First-principles data

According to r2SCAN+rVV10, Rb2PuSnTe4 (P2/m) has a volume of 38 Å³/atom. According to HSE06, intermetallic TaW2Cr (Imm2, no. 44) has a density of states within about 0.2 eV of the Fermi level of 0.317 states/eV per atom and a mean Fermi velocity of 7.659 10⁵ m/s.